First-principles data

ordered Sc0.6In0.4N (Immm, #71); GGA-PBEsol (remark: doubtful); mean high-frequency relative permittivity: 9.533; zero-frequency electronic refractive index (directional average): 3.087
BaFe2SnO6 (P4/mmm, #123); r2SCAN+SOC; maximum spin magnetic moment on a single atom: 3.402 μ_B; maximum on-site orbital magnetic moment (absolute value): 0.019 μ_B
TlTaBr6 (C2/c, #15); r2SCAN+rVV10; average Bader volume of Tl: 28.8 Å³; average Bader volume of Ta: 12.1 Å³; average Bader volume of Br: 36.1 Å³
LaZnSi2 (I41/amd, #141); r²SCAN; real relative permittivity (n² − k²) at 633 nm: -6.2; imaginary dielectric function ε2(633 nm): 22
CsNaNbBr6 (P-31c, #163); r2SCAN+rVV10 shifted to the HSE06 gap; calculated excess of the optical onset over the energy gap: 0.15 eV; lowest photon energy with direct absorption coefficient α_dir ≥ 10 μm⁻¹: 3.63 eV; α at 589 nm (direct transitions only): 0.00 per μm; η_max of an ideal 0.5 μm thick solar cell (direct transitions only): 8.9 %
MnSi2 (manganese disilicide) (I4/mmm, #139); r²SCAN; density ρ: 5.29 g/cm³; energy above the convex hull of competing phases: 39 meV atom⁻¹; cohesion energy: 4.39 eV/atom; DOS at the Fermi level: 0.17 per eV per atom; vs experiment: MnSi2 (tetragonal): density = 5.24 g/cm³
amorphous Si92Zr8 oxynitride with 17% N; r2SCAN+rVV10 (remark: a learned potential made the glass; this method failed its lab check; its conductivities tend to be low); kAF (T = 300 K): 0.933 W/m·K; thermal diffusivity D at T = 300 K: 0.501 mm²/s
RbPbScBr6 (P-31c, #163); r2SCAN+rVV10; calculated energy band gap: 3.4 eV